{"compound": "tetragonal FeLaAsO", "method": "r²SCAN", "u_rms of O along c at 298 K [angstrom]": 0.098, "root-mean-square displacement of oxygen perpendicular to the c axis at 298 K [angstrom]": 0.077}
{"compound": "RhNaF6", "space_group": "R-3, no. 148", "method": "r2SCAN+D3(BJ)-ATM", "calculated bandgap energy [eV]": 0.0}
{"compound": "KGe3As3", "space_group": "Pnma", "method": "r2SCAN+rVV10", "mean energy of the filled arsenic 4s states measured from the valence band edge [eV]": -10.78, "As 4p orbital occupancy per atom": 3.6, "mean energy of the filled arsenic 4p states measured from the valence band edge [eV]": -3.15}
{"compound": "Ga2InAu", "space_group": "P21/m, no. 11", "method": "r²SCAN", "unscreened Drude plasma frequency ħω_p [eV]": 7.03, "lowest unscreened intraband plasma energy over electric-field directions [eV]": 5.87, "lowest-energy plasmon [eV]": 12.56, "−ε′/ε″ (633 nm)": 0.76, "fraction of incident sunlight absorbed by an opaque specimen [%]": 22, "light transmittance τ_v of a 10 nm layer [%]": 11}
{"compound": "SiC4N4H10", "space_group": "C2/c, no. 15", "method": "r²SCAN", "V/N [Å^3/atom]": 8}
{"compound": "Zn2Au4CdMgBa2", "space_group": "C222, no. 21", "method": "GGA-PBEsol", "formation energy per atom [eV/atom]": -0.5}
{"compound": "β-Ir2NdSi2", "method": "r²SCAN", "remark": "4f levels left out", "calculated bandgap energy [eV]": 0.0}
{"compound": "Ga5Ag2Ca", "space_group": "Immm, no. 71", "method": "r²SCAN", "real relative permittivity (n² − k²) at 633 nm": -17, "Im(ε) at 633 nm": 33}
{"compound": "Cd3RbCsTe4", "space_group": "Ima2, no. 46", "method": "Meep, on r2SCAN+rVV10 with the gap of HSE06", "wire grid polarizer contrast ratio at 248 nm [dB]": 37.5, "wire-grid polarizer transmittance at 248 nm [%]": 43}
{"compound": "Al5GaN5P", "space_group": "P3m1, no. 156", "method": "MACE-MPA-0 (machine-learned potential)", "compression modulus [GPa]": 150}
{"compound": "V2Nb2MgO8", "space_group": "C2, no. 5", "method": "r2SCAN+U", "44 component of the elastic stiffness tensor in Voigt notation [GPa]": 29.1, "55 component of the elastic stiffness tensor in Voigt notation [GPa]": 53.1, "66 component of the elastic stiffness tensor in Voigt notation [GPa]": 39.7, "15 component of the elastic stiffness tensor in Voigt notation [GPa]": -7.3, "25 component of the elastic stiffness tensor in Voigt notation [GPa]": -6.3, "35 component of the elastic stiffness tensor in Voigt notation [GPa]": -9.7}
{"compound": "Sn3Mg4Ca", "space_group": "P4/mmm, no. 123", "method": "r²SCAN", "Sn 5s orbital occupancy per atom": 1.6, "centroid of the occupied Sn 5s PDOS (E_F = 0) [eV]": -7.98, "Sn 5p orbital occupancy per atom": 4.3, "centroid of the occupied Sn 5p PDOS (E_F = 0) [eV]": -2.62}
{"compound": "AgPd4Mn3", "space_group": "Pmmm, no. 47", "method": "r²SCAN", "logarithmic volume derivative of the magnetic moment": 0.32, "B [GPa]": 140}
{"compound": "GaBiO3", "space_group": "Pnma, no. 62", "method": "r2SCAN shifted to the HSE06 gap + spin-orbit coupling", "energy at which direct absorption first reaches 1 per micrometre [eV]": 3.61, "calculated absorption threshold measured from the band-gap energy [eV]": 0.33, "energy at which direct absorption first reaches 10 per micrometre [eV]": 3.66, "α at 589 nm (direct transitions only) [per μm]": 0.00, "ideal solar cell efficiency for a 0.5 μm thick absorber with direct absorption only [%]": 0.8}
{"compound": "C7H3F2N", "space_group": "P21/m", "method": "G0W0+BSE", "E_b (lowest direct exciton) [eV]": 1.849, "energy of the first bright exciton [eV]": 4.332, "refractive index at 589 nm including excitonic effects": 1.672}
{"compound": "Cd4SSe3", "space_group": "Pmn21, no. 31", "method": "PET-OMAD-S (machine-learned potential)", "min. optical phonon freq. at Γ (imag. as negative) [cm⁻¹]": 31.58}
{"compound": "HgP2", "space_group": "Pna21, no. 33", "method": "GGA-PBEsol", "ε_s": 16}
{"compound": "ZrMnBa2S5", "space_group": "Cmc21, no. 36", "method": "r2SCAN+rVV10 shifted to the HSE06 gap", "a-axis refractive index at 589 nm": 2.77, "refractive index at 589 nm for light polarized along b": 2.77, "RI at 589 nm (along c)": 2.53}
{"compound": "CuPd(110) deposited on silica(100) (rutile structure)", "method": "r2SCAN+rVV10", "interface spacing [angstrom]": 2.85}
{"compound": "ZnMg3O4", "space_group": "Pm-3m, no. 221", "system": "holes in the valence band", "method": "HSE06 + spin-orbit coupling", "maximum S²σ/τ at room temperature [×10¹⁰ W/(m K² s)]": 37, "maximum S²σ/τ at 600 K [×10¹⁰ W/(m K² s)]": 68, "maximum S²σ/τ at 900 K [×10¹⁰ W/(m K² s)]": 93}
{"compound": "(100) Pt2BaS3 surface", "space_group": "P41212, no. 92", "system": "Pt-terminated, with S beneath, from the bulk band edges", "method": "r²SCAN", "surface electron affinity [eV]": 3.4}
{"compound": "Mg4La", "space_group": "I4/m, no. 87", "method": "r²SCAN", "interband ε_2 at 3 eV": 7.0, "interband ε_2 at 5 eV": 3.1}
{"compound": "AmCrCaO4", "space_group": "P-1, no. 2", "method": "HSE", "calculated minimum direct band gap [eV]": 3.01}
{"compound": "KCrUO6(NO3)", "space_group": "P21/c", "method": "r²SCAN", "electron effective mass [mₑ]": 12.00}